DFT-r2SCAN gives Sc$_{2}$Mn$_{3}$Ru in No. 194 a mean Bader charge (Sc) of 1.48 e, a mean Bader charge (Mn) of -0.37 e and a mean Bader charge (Ru) of -1.84 e. r2SCAN+rVV10 gives NiAl (110) on a KTbS$_{2}$ (10$\bar{1}$4) substrate (remark: this method failed a lab check: work of separation) a work of separation of 0.922 J/m². r2SCAN+rVV10 with HSE06 band edges gives Fm-3m Ag(110) on C2/m Sc2Si2O7(010) (remark: this method failed a lab check: a barrier's change between two metals on one substrate) an electron barrier of 2.50 eV and a hole barrier of 3.89 eV. DFT-r2SCAN predicts that Zr2Co3Ga in P63/mmc has a formation energy of -0.35 eV per atom. a model fitted to full electron-phonon transport (PBEsol, on bands fitted to HSE06's) gives HfSnS3 in Pnma a peak power factor with holes of 5 μW/(cm K²). r2SCAN with HSE06 band edges gives substitutional Cr on the Al site in Al$_{4}$GeO$_{8}$ in No. 12 (Wyckoff position 4i (0.46, 0, 0.29)) a zero phonon line (electron capture at charge +1) of 3.14 eV, a relaxation energy (electron capture at charge +1) of 1.41 eV, a mean phonon energy (electron capture at charge +1) of 88 meV, a lower bound on the Huang Rhys factor (electron capture at charge +1) of 16.1, a classical barrier to nonradiative capture (electron capture at charge +1) of 0.53 eV and an emission peak if radiative (electron capture at charge +1) of 1.73 eV. r2SCAN with spin–orbit coupling gives holes in Ag$_{2}$AuPS$_{4}$ in No. 42 a highest power factor over relaxation time (300 K) of 11 ×10¹⁰ W/(m K² s), a highest power factor over relaxation time (600 K) of 26 ×10¹⁰ W/(m K² s) and a highest power factor over relaxation time (900 K) of 36 ×10¹⁰ W/(m K² s). DFT-r2SCAN predicts that the (101) ScV$_{2}$Ga$_{4}$ surface in No. 139 (thickness t = 4.0 Å) has a mean distance to the nearest neighbour of 2.459 Å, a distance between the film's outermost nuclei of 2.541 Å and a shortest distance between two atoms of 1.883 Å.